First-principles data

1. RuOsB2 (No. 187): r²SCAN depth of absorption at 30.4 nm by TDDFT 19.1 nm, depth of absorption at 58.4 nm by TDDFT 4.6 nm, reflectance at 30.4 nm by TDDFT 1.65 %, reflectance at 58.4 nm by TDDFT 36.4 %